With r²SCAN, we obtain for Li4Si2H (Cmmm, no. 65) an average atomic basin volume of lithium from Bader analysis of 3.6 Å³, an average atomic basin volume of silicon from Bader analysis of 31.6 Å³ and an average atomic basin volume of hydrogen from Bader analysis of 13.2 Å³.